DFT results

- RbTlMnBr4 (space group P21/m): r2SCAN+U+rVV10 unsigned on-site spin magnetic moment (Mn, w/ SOC) 4.38 μB
- Na8 O18 Si7 (space group #166), vacancy on the O sublattice (V$_{O}$), 18h position, fractional coordinates 0.08, 0.92, 0.09: r2SCAN with HSE06 band edges (remark: The perfect crystal gains by a distortion that a defect or a carrier set off in another calculation, so it is probably unstable at 0 K, and these numbers are for the undistorted form) PL FWHM (300 K, hole capture, initial charge 0) 0.90 eV
- SrMnIrO6 (space group P312): r2SCAN+U n-type DOS effective mass 5.3 m_0, conduction band effective density of states N$_c$ at 300 K 3.1e+20 per cm³, energy offset of the next same-spin conduction band 0.38 eV, hole effective mass 3.4 m_0, valence band DOS mass 4.9 m_0, effective density of states at the valence band edge at 300 K 2.7e+20 per cm³
- 3R-tungsten(IV) selenide (space group #160): an optimally tuned hybrid (PBE-based, with a spin-orbit correction) excess of the minimum direct energy gap over E$_g$ as predicted by the optimally tuned hybrid 0.37 eV